Computed values

formula  space group  method  result
Al$_{2}$Au$_{2}$MgSr  No. 164  HSE06  unit-cell volume (6 atoms) 131.0 Å³
InAs (indium arsenide)  -  PBEsol  unit-cell volume (8 atoms) 225.8 Å³
Li5CrGe2O8  C2  PBE+U  unit-cell volume 372.2 Å³; number of formula units Z 2; volume per atom 11.63 Å³
TiVCN  No. 10  HISS  unit-cell volume (8 atoms) 71.44 Å³; volume per atom 8.930 Å³
CAl$_{4}$Cl$_{6}$O  No. 160  r²SCAN+D3(BJ)  unit-cell volume (hexagonal axes) 941.6 Å³; number of atoms in the cell 36
AlBa$_{3}$As$_{3}$  No. 64  r²SCAN+rVV10  unit-cell volume (56 atoms) 1815 Å³
PtHf$_{2}$Se$_{4}$Te$_{2}$  No. 8  r²SCAN+D3(BJ)  unit-cell volume 463.6 Å³; number of atoms in the cell 18
AlInYN$_{3}$  No. 156  r2SCAN  unit-cell volume 71.05 Å³; number of formula units Z 1